{"compound": "tetragonal zinc phosphide", "method": "PET-OMat-S (machine-learned potential)", "cell volume V [Å³]": 753.6, "number of formula units Z": 8}
{"compound": "Ga2CdGeN4", "space_group": "#121", "method": "r2SCAN", "cell volume V [Å³]": 196.2, "number of formula units Z": 2}
{"compound": "cubic calcium zirconium oxide", "space_group": "#221", "method": "PBEsol", "cell volume V [Å³]": 68.95, "number of atoms in the cell": 5, "volume per atom [Å³]": 13.79}
{"compound": "HgNi", "space_group": "#221", "method": "LAK", "cell volume V [Å³]": 33.07, "number of atoms in the cell": 2}
{"compound": "Mg4HgS5", "space_group": "#119", "method": "PBEsol", "cell volume V [Å³]": 461.8, "number of formula units Z": 2, "volume per atom [Å³]": 23.09}
{"compound": "Ti2MgB6", "space_group": "#191", "method": "r2SCAN", "cell volume V [Å³]": 78.99, "number of atoms in the cell": 9, "volume per atom [Å³]": 8.777}
{"compound": "CdRb2F2Cl2", "space_group": "#123", "method": "PET-MAD-S 1.6+D3(BJ) (machine-learned potential)", "cell volume V (7 atoms) [Å³]": 187.2}
{"compound": "silicon monosulfide", "space_group": "#53", "method": "r2SCAN+rVV10", "cell volume V (16 atoms) [Å³]": 359.5, "volume per atom [Å³]": 22.47}
{"compound": "HfZr3O8", "space_group": "#38", "method": "MACE-MPA-0+D3(BJ) (machine-learned potential)", "cell volume V [Å³]": 274.2, "number of formula units Z": 2}
{"compound": "Mg3Cd2S3Se2", "space_group": "#44", "method": "PBEsol", "cell volume V [Å³]": 494.8, "number of formula units Z": 2}
{"compound": "GaTh", "space_group": "#63", "method": "r2SCAN", "cell volume V (Z = 4) [Å³]": 205.9}
{"compound": "GaSrB2O6", "space_group": "#148", "method": "HSE06", "cell volume V (hexagonal axes, Z = 3) [Å³]": 341.6}